According to r²SCAN, BaAg9In4 in I4/mcm has a unit cell volume of 1201 Å³ and a number of atoms in the cell of 56. According to r²SCAN, Ti2MoAl3 intermetallic in P2/m has a conventional cell volume (6 atoms) of 93.57 Å³. According to r2SCAN+U, the cobalt aluminum oxide CoAl2O4 in Fd-3m has a unit cell volume (Z = 8) of 533.1 Å³. At the GGA-PBEsol level, Zr2Si4C3Ge3 in P3m1 shows a unit cell volume of 209.2 Å³ and a number of atoms in the cell of 12. According to r²SCAN, MgTi2O4 in R3m has a unit-cell volume (hexagonal axes) of 457.4 Å³, a number of atoms in the cell of 42 and a volume per atom of 10.89 Å³. According to PET-OMAD-S (machine-learned potential), TaW intermetallic in Fd-3m has a unit cell volume of 264.2 Å³, a number of formula units Z of 8 and a volume per atom of 16.51 Å³. According to r²SCAN, La5Pb3 intermetallic in P63/mcm has a unit cell volume (Z = 2) of 567.7 Å³. At the r²SCAN level, the strontium aluminum silicide SrAlSi in P63/mmc shows a unit cell volume (6 atoms) of 149.8 Å³. According to SevenNet-0 (machine-learned potential), the calcium zirconium titanium oxide Ca2ZrTiO6 in Fm-3m has a volume of the unit cell (40 atoms) of 520.7 Å³. At the MACE-MPA-0 (machine-learned potential) level, V5Mo intermetallic in P2/m shows a volume of the conventional unit cell (Z = 1) of 82.50 Å³ and a volume per atom of 13.75 Å³. At the r²SCAN level, NiMn intermetallic in Pmmn shows a volume of the conventional unit cell (4 atoms) of 41.41 Å³. At the GGA-PBE level, MgZn2O3 in Cm shows a unit cell volume of 294.7 Å³ and a number of atoms in the cell of 24. At the HSE06 level, the indium tin sulfide In2SnS in I-42d shows a unit cell volume (Z = 4) of 495.7 Å³ and a volume per atom of 30.98 Å³. At the GGA-PBEsol level, the hafnium sulfide HfS in P63/mmc shows a unit cell volume (4 atoms) of 65.92 Å³. According to rev-vdW-DF2, the tin zinc telluride SnZn3Te4 in P-43m has a cell volume V of 270.5 Å³ and a number of atoms in the cell of 8. At the LDA level, greenockite (CdS) shows a unit cell volume (Z = 2) of 96.88 Å³.